First-principles data

| Compound | Space group | Case | Method | Remark | Result |
|---|---|---|---|---|---|
| Ca2BiO2(AsO4) | Cmc21 | As vacancy | r²SCAN with HSE06 band edges | further charges may be stable | unpaired electrons (charge +2) 1; unpaired electrons (charge +1) 0.00; unpaired electrons (charge 0) 1; unpaired electrons (charge -2) 1; unpaired electrons (charge -3) 0.00; unpaired electrons (charge -5) 0.00 |
| SnSiSe$_{3}$ | P2$_{1}$/c | Se-on-Si antisite defect | r²SCAN+rVV10 with HSE06 band edges | further charges may be stable | unpaired electrons (charge +2) 0.00; unpaired electrons (charge 0) 0.00; unpaired electrons (charge -1) 1; unpaired electrons (charge -2) 0.00; unpaired electrons (charge -3) 1; unpaired electrons (charge -4) 0.00 |
| Sr$_{2}$Bi$_{2}$O$_{7}$ | Imma | Bi interstitial | r²SCAN with HSE06 band edges | further charges may be stable | unpaired electrons (charge +5) 0.00; unpaired electrons (charge +4) 1; unpaired electrons (charge +3) 0.00; unpaired electrons (charge +2) 1 |
| indium vanadate-V | - | O interstitial | r²SCAN with HSE06 band edges | - | unpaired electrons (charge +3) 1; unpaired electrons (charge +2) 0.00; unpaired electrons (charge +1) 1; unpaired electrons (charge 0) 0.00; unpaired electrons (charge -2) 0.00 |